According to DFT-PBE, ThFe2P2 (I4/mmm) has an E_form of -1.01 eV atom⁻¹.